First-principles data

compound  symmetry  theory  result
PdFeTeO₆  #5  r2SCAN+U  convex hull distance ΔE_hull 66 meV/atom; density 6.27 g/cc; ΔH_f (incl. SOC) -1.079 eV/atom
U₃NiO₁₀  #2  r2SCAN+U  convex hull distance ΔE_hull 0.0 meV/atom; density 7.69 g/cc